[r²SCAN] YAu2Si (Pnma): electrons per atom (filled shells, Y 4d) = 2.2, band centre from the Fermi level (filled shells, Y 4d) = -3.05 eV, electrons per atom (filled shells, Au 5d) = 9.6, band centre from the Fermi level (filled shells, Au 5d) = -5.29 eV, electrons per atom (filled shells, Si 3p) = 3.2, band centre from the Fermi level (filled shells, Si 3p) = -3.66 eV
[r²SCAN] Ba3Ni2Ga9 (Immm): electrons per atom (filled shells, Ga 4p) = 2.4, band centre from the Fermi level (filled shells, Ga 4p) = -3.12 eV
[r²SCAN] YSc2Au (Immm): electrons per atom (filled shells, Y 4d) = 2.2, band centre from the Fermi level (filled shells, Y 4d) = -1.70 eV, electrons per atom (filled shells, Sc 3d) = 1.8, band centre from the Fermi level (filled shells, Sc 3d) = -1.00 eV, electrons per atom (filled shells, Au 5d) = 9.5, band centre from the Fermi level (filled shells, Au 5d) = -5.24 eV
[r²SCAN+rVV10] AgInAlSe4 (I-4): electrons per atom (filled shells, Se 4p) = 4.5, band centre from the Fermi level (filled shells, Se 4p) = -2.28 eV
[r²SCAN+U] AgCuPO4 (I-4): electrons per atom (filled shells, Ag 4d) = 9.9, band centre from the valence band top (filled shells, Ag 4d) = -1.70 eV, electrons per atom (filled shells, Cu 3d) = 9.2, band centre from the valence band top (filled shells, Cu 3d) = -4.12 eV, electrons per atom (filled shells, P 3p) = 1.1, band centre from the valence band top (filled shells, P 3p) = -6.18 eV
[r²SCAN] Au3In2Ge (Cmc21): electrons per atom (filled shells, Ge 4s) = 1.7, band centre from the Fermi level (filled shells, Ge 4s) = -8.25 eV, electrons per atom (filled shells, Ge 4p) = 2.7, band centre from the Fermi level (filled shells, Ge 4p) = -3.83 eV
[r²SCAN] Hf3Ni2Zn3 (P-62m): electrons per atom (filled shells, Hf 5d) = 3.4, band centre from the Fermi level (filled shells, Hf 5d) = -2.46 eV, electrons per atom (filled shells, Ni 3d) = 8.8, band centre from the Fermi level (filled shells, Ni 3d) = -2.65 eV, electrons per atom (filled shells, Zn 3d) = 9.9, band centre from the Fermi level (filled shells, Zn 3d) = -7.33 eV
[r²SCAN+rVV10] La4P2Te (R-3m): electrons per atom (filled shells, La 5d) = 2.1, electrons per atom (filled shells, La 4f) = 0.1, band centre from the Fermi level (filled shells, La 4f) = -2.07 eV, electrons per atom (filled shells, P 3p) = 3.7, band centre from the Fermi level (filled shells, P 3p) = -2.64 eV, electrons per atom (filled shells, Te 5s) = 1.6
[r²SCAN] Na2AcNpO6 (P21/c): electrons per atom (filled shells, Ac 6d) = 1.0, band centre from the valence band top (filled shells, Ac 6d) = -2.35 eV, electrons per atom (filled shells, Ac 5f) = 0.5, band centre from the valence band top (filled shells, Ac 5f) = -1.70 eV, electrons per atom (filled shells, Np 6d) = 1.8, band centre from the valence band top (filled shells, Np 6d) = -3.07 eV
[r²SCAN] Sr2Au2Ga (C2/m): electrons per atom (filled shells, Au 5d) = 9.8, band centre from the Fermi level (filled shells, Au 5d) = -4.76 eV, electrons per atom (filled shells, Ga 4s) = 1.6, band centre from the Fermi level (filled shells, Ga 4s) = -6.06 eV, electrons per atom (filled shells, Ga 4p) = 2.7, band centre from the Fermi level (filled shells, Ga 4p) = -2.47 eV
[r²SCAN+U] Tl2Cu(SeO4)2·6H2O Tutton's salt: electrons per atom (filled shells, H 1s) = 0.4, band centre from the valence band top (filled shells, H 1s) = -7.16 eV, electrons per atom (filled shells, Se 4p) = 1.4, band centre from the valence band top (filled shells, Se 4p) = -5.50 eV, electrons per atom (filled shells, O 2p) = 4.9, band centre from the valence band top (filled shells, O 2p) = -3.21 eV
[r²SCAN] Hf5GaSn3 (P63/mcm): electrons per atom (filled shells, Sn 5s) = 1.2, band centre from the Fermi level (filled shells, Sn 5s) = -8.00 eV, electrons per atom (filled shells, Sn 5p) = 2.9, band centre from the Fermi level (filled shells, Sn 5p) = -2.95 eV
[r²SCAN] Ac3Re2O10 (C2/m): electrons per atom (filled shells, O 2p) = 4.7, band centre from the valence band top (filled shells, O 2p) = -3.99 eV
[r²SCAN] YRhBi (Pnma): electrons per atom (filled shells, Bi 6p) = 3.5, band centre from the Fermi level (filled shells, Bi 6p) = -3.48 eV
[r²SCAN+rVV10] BiHgN (P-1): electrons per atom (filled shells, N 2p) = 3.0, band centre from the Fermi level (filled shells, N 2p) = -8.32 eV
[r²SCAN+rVV10] LaPuNIBr2 (C2/m): electrons per atom (filled shells, Br 4p) = 5.2, band centre from the valence band top (filled shells, Br 4p) = -4.05 eV